[r2SCAN] monoclinic Ag₆ZnAl₅ (C2/m): density of states at the Fermi level = 0.32 per eV per atom
[r2SCAN] orthorhombic WNiIr (Imm2), iridium-193 Mössbauer spectra: δIS (Ir, rel. to Ir metal) = 0.99 mm/s
[r2SCAN] tetragonal BaSrIn₂ (P4/mmm): imaginary part of the interband dielectric function at 0.5 eV = 28, imaginary part of the interband dielectric function at 0.75 eV = 27, imaginary part of the interband dielectric function at 1 eV = 22, imaginary part of the interband dielectric function at 1.25 eV = 20, imaginary part of the interband dielectric function at 1.5 eV = 17, imaginary part of the interband dielectric function at 2 eV = 14
[r²SCAN+U] Mn6TiO12 (P-1): μ_Ti = 0.07 μ_B
[HSE06] orthorhombic lead bromide(001), outermost layer Br, subsurface Pb, from the bulk band edges: conduction band minimum below the vacuum level = 2.95 eV
[r2SCAN] monoclinic Mg₈IrBi₂ (C2/m): CIE L* = 82, a* coordinate in CIELAB color space = -2, yellowness (b*) = -4, chroma (C*ab) = 4
[HSE06 + SOC] monoclinic Ba₂SrCa₃Te₆ (C2/m): Seebeck coefficient along the maximum-conductivity direction at zero doping and T = 900 K = -296 μV/K, thermoelectric power of the undoped crystal along its second-best conducting axis at 900 K = -302 μV/K, Seebeck coefficient S of the undoped material at 900 K along the principal axis of lowest conductivity = -241 μV/K
[r²SCAN-L] monoclinic Sr₃Zn₆Al₃SiGe₂ (C2): DOS within ~0.4 eV of EF = 0.231 states/eV per atom
[r2SCAN] half-Heusler LuNiSb (F4̄3m): avg. Bader charge (Lu) = 1.59 e, avg. Bader charge (Ni) = -0.80 e, avg. Bader charge (Sb) = -0.79 e
[r²SCAN+rVV10] trigonal RbKPaBr₆ (P3̄1c): hull distance = 43 meV atom⁻¹, E_coh per atom = 3.79 eV/atom, density = 3.79 g/cc, ΔHf (incl. SOC) = -1.838 eV/atom
[r²SCAN+rVV10] monoclinic K₃Ce₃HgSe₈ (C2/m): DOS at EF with SOC = 0.74 per eV per atom
[r2SCAN] Rb3AlO3 (C2/m): average electron effective mass = 0.41 mₑ
[r²SCAN+rVV10] trigonal GST: per-axis rms displacement of Ge atoms from equilibrium at 298 K = 0.132 Å, per-axis rms displacement of Sb atoms from equilibrium at 298 K = 0.125 Å, per-axis rms displacement of Te atoms from equilibrium at 298 K = 0.114 Å
[r2SCAN] Ba2MgZn2 (C2/c): cell volume per atom = 32.6 Å^3/atom
[r²SCAN+U] monoclinic K₆Cu₂O₅ (C2/m): hull distance = 40 meV atom⁻¹, density = 2.93 g/cc
[PBEsol] orthorhombic Mn₂SnPb₃ (Fmm2): density = 11.03 g/cc, average nearest-neighbour interatomic distance = 2.840 Å, lattice parameter a = 5.519 Å, cell parameter along the b axis = 9.555 Å, c-axis length = 9.711 Å, mean Sn–neighbor distance (15 nearest neighbors) = 3.317 Å
[r²SCAN+rVV10] monoclinic C₁₆H₁₂BrNO₃ (P2₁): H–N nearest-neighbor distance = 1.02 Å, C–H nearest-neighbor distance = 1.08 Å, C–O nearest-neighbor distance = 1.22 Å, shortest C–C distance = 1.38 Å, C–Br nearest-neighbor distance = 1.90 Å
[r²SCAN+rVV10 shifted to the HSE06 gap] monoclinic RbKSiSeS₂ (C2/m): direct optical absorption onset E_onset at 1 μm⁻¹ = 4.07 eV, calculated energy difference ΔE (absorption onset minus band gap) = 0.66 eV, direct optical absorption onset E_onset at 10 μm⁻¹ = 4.64 eV, coefficient of direct absorption for 589 nm light = 0.00 per μm, ideal solar cell efficiency for a 0.5 μm thick absorber with direct absorption only = 0.1 %
[PBEsol] hexagonal ScCo₂C (P6₂22): DOS within ~0.4 eV of EF = 0.872 states/eV per atom
[r²SCAN shifted to the HSE06 gap] orthorhombic CsBa₂BiO₅ (Immm): refractive index at 589 nm for light polarized along a = 2.04, nb(589 nm) = 2.05, nc(589 nm) = 2.11
[r²SCAN+rVV10 shifted to the HSE06 gap] rhombohedral C₆H₁₂PN₃S (R3m): ordinary refractive index at 589 nm = 1.73, nc(589 nm) = 1.94
[r2SCAN] rhombohedral Cu₃ZnMnS₅ (R3m), wavelength: 555, thickness: 200: a* (CIE 1976 L*a*b*) = 32, b* component in CIE L*a*b* color space = -22, chroma C* = 39, solar-weighted absorptance of a planar surface = 49 %, visible light transmittance of a film 200 nm thick = 27 %
[r²SCAN + SOC] hexagonal ErAgGe (P6̄2m) (remark: The undoped crystal's own electrons and holes change the coefficient by 10 μV/K or more up to 10²⁰ per cm³ at 300 K, up to 10²¹ at 600 K and up to 10²¹ at 900 K, and the second set's often at heavier doping and lower temperature too. Those values, of which some even have their sign reversed, hang on the overlap, and on giving electrons and holes the same relaxation time. r2SCAN can close a real gap. In the DFT code and without spin-orbit coupling, HSE06 gives these bands no gap): a-axis Seebeck coefficient αa (undoped, T = 300 K) = -15 μV/K, a-axis Seebeck coefficient αa (undoped, T = 600 K) = -2 μV/K, a-axis Seebeck coefficient αa (undoped, T = 900 K) = 10 μV/K, intrinsic Seebeck coefficient along the c axis at 300 K = -18 μV/K, intrinsic Seebeck coefficient along the c axis at 600 K = -21 μV/K, intrinsic Seebeck coefficient along the c axis at 900 K = -17 μV/K
[r2SCAN] cubic V₂WMn (F4̄3m): cell volume per atom = 13.3 Å^3/atom